Au2Y [I4/mmm] by r²SCAN → volume of the conventional unit cell 125.3 Å³, number of atoms in the cell 6
Al2AsSb [P-4m2] by PBE+D3(BJ) → volume of the conventional unit cell 103.3 Å³, number of atoms in the cell 4
BaCaHgP2 [Cmc21] by GGA-PBEsol → volume of the conventional unit cell (Z = 4) 510.3 Å³
O3SrZr [Imma] by GGA-PBEsol → volume of the conventional unit cell 275.1 Å³, number of formula units Z 4, volume per atom 13.75 Å³
Na2Zn2Al7P9 [R3m] by r²SCAN+rVV10 → volume of the conventional unit cell (hexagonal axes, 60 atoms) 1196 Å³
CuMgNiZn [F-43m] by GGA-PBEsol → volume of the conventional unit cell 205.7 Å³, number of atoms in the cell 16
CsCl-type LaIn [Pm-3m] by GGA-PBEsol → volume of the conventional unit cell (2 atoms) 59.09 Å³
Br6InRbSn [P312] by r²SCAN+rVV10 → volume of the conventional unit cell (Z = 1) 335.4 Å³
HfO6Sr2Ti [Amm2] by GGA-PBEsol → volume of the conventional unit cell 258.8 Å³, number of atoms in the cell 20
CuGeRh2 [Fm-3m] by optB86b-vdW → volume of the conventional unit cell (Z = 4) 212.2 Å³
AsGaInSb [Pmm2] by PET-MAD-S 1.6 (machine-learned potential) → volume of the conventional unit cell 114.4 Å³, number of formula units Z 1, volume per atom 28.61 Å³
MoP [Cmcm] by HSE → volume of the conventional unit cell 109.4 Å³, number of atoms in the cell 8